Calculated properties

intermetallic Y4Pd12Zn (Im-3m, #229) | r2SCAN meta-GGA | real part ε_1 of the complex permittivity for 633 nm light 7.3 | imaginary part of the dielectric function at 633 nm 26
hafnium zirconium ruthenium silicide (HfZr2Ru5Si2) (P4/mbm, #127) | r2SCAN meta-GGA | shear modulus μ 118 GPa | modulus of elasticity 301 GPa | Poisson's ratio 0.27 | volumetric mass density 9.76 g/cm3 | bulk modulus B 218 GPa | universal anisotropy factor A_U 0.09
calcium magnesium vanadium fluoride (CaMgVF6) (P-31c, #163) | r²SCAN+U | calcium electric field gradient (V_zz) -0.25 ×10²¹ V/m² | asymmetry parameter η of the Ca EFG tensor 0.00 | magnitude of the Ca quadrupole coupling constant 0.243 MHz | highest-frequency Ca NQR line 0.052 MHz | magnesium electric field gradient (V_zz) 0.38 ×10²¹ V/m² | asymmetry parameter η of the Mg EFG tensor 0.00
calcium gold fluoride (CaAu2F8) (Pnnm, #58) | r2SCAN meta-GGA | hole effective mass along the c axis 6.6 m_0 | hole effective mass along the b axis 17 m_0 | hole effective mass along [100] 30 m_0